{"formula": "Au1 Ga2 La1", "sg": "C2/m, No. 12", "xc": "DFT (PBEsol)", "unit cell volume [Å³]": 171.3, "number of formula units Z": 2, "volume per atom [Å³]": 21.42}
{"formula": "ZrVGe", "sg": "I4/mmm", "xc": "r2SCAN meta-GGA", "volume of the conventional unit cell (Z = 4) [Å³]": 205.6, "volume per atom [Å³]": 17.13}
{"formula": "MgTaO", "sg": "R-3m", "xc": "r2SCAN meta-GGA", "conventional cell volume (hexagonal axes, Z = 12) [Å³]": 457.9}
{"formula": "Ga2Si2O7", "sg": "C2/m", "xc": "PET-OMat-S (machine-learned potential)", "volume of the conventional unit cell (Z = 2) [Å³]": 237.0}
{"formula": "Mo1 Re1 Te6 Ti1", "sg": "Cm, No. 8", "xc": "rev-vdW-DF2", "cell volume V [Å³]": 464.2, "number of formula units Z": 2}
{"formula": "As1 Cl6 Hg1 Li1", "sg": "C2, No. 5", "xc": "r2SCAN+rVV10", "cell volume V (Z = 2) [Å³]": 440.6}
{"formula": "Al6 N5 P1", "sg": "P3m1, No. 156", "xc": "DFT (PBE)", "cell volume (Z = 1) [Å³]": 143.6}
{"formula": "Na2CrMoN4", "sg": "I-4", "xc": "r2SCAN+rVV10", "cell volume V [Å³]": 223.8, "number of formula units Z": 2}
{"formula": "I1 Rb1", "sg": "P6_3/mmc, No. 194", "xc": "DFT-LDA", "unit-cell volume (4 atoms) [Å³]": 179.6, "volume per atom [Å³]": 44.89}
{"formula": "B4 Hf3 O12", "sg": "R32, No. 155", "xc": "DFT (PBE)", "volume of the conventional unit cell (hexagonal axes) [Å³]": 710.8, "number of formula units Z": 3}
{"formula": "Al9 Rh8 Ti13", "sg": "R3m, No. 160", "xc": "r2SCAN meta-GGA", "unit cell volume (hexagonal axes) [Å³]": 1387, "number of formula units Z": 3, "volume per atom [Å³]": 15.41}
{"formula": "Ge4 Ni1 Pd1", "sg": "R-3m, No. 166", "xc": "PET-OMat-S (machine-learned potential)", "unit cell volume (hexagonal axes) [Å³]": 309.1, "number of atoms in the cell": 18, "volume per atom [Å³]": 17.17}